First-principles data

Calculations on a TiN(100) (Fm3̄m)/Sr₂B₂O₅(001) (P2₁/c) junction with r²SCAN+rVV10 (remark: this method failed a lab check: work of separation) yield a separation work of 0.867 J/m².
Calculations on Fm-3m MgO(100) on R-3m KYS2(0001), fit 2 with r²SCAN+rVV10 yield a separation work of 0.163 J/m², a shortest nearest-neighbour distance across the interface of 3.52 Å and an interfacial dipole shift of 0.104 eV.
With r²SCAN+rVV10, we obtain for a CdSiAs₂(101) (I4̄2d)/BaZrO₃(110) (Pm3̄m) junction a separation work of 0.665 J/m², a shortest nearest-neighbour distance across the interface of 2.19 Å and an interfacial dipole shift of 0.494 eV.
Calculations on a CsH(100) (Fm3̄m)/CuInO₂(011̄2) (R3̄m) junction with r²SCAN+rVV10 yield a separation work of 0.82 J/m², a shortest nearest-neighbour distance across the interface of 1.86 Å and an interfacial dipole shift of -2.36 eV.